Cs2BeH4 in Pnma; r2SCAN shifted to the HSE06 gap; refractive index in the long-wavelength limit: 1.70; electronic contribution to the dielectric constant: 2.89; n at 589 nm: 1.73; optical anisotropy Δn in the long-wavelength limit: 0.001; birefringence Δn at 589 nm: 0.001; Abbe's number: 30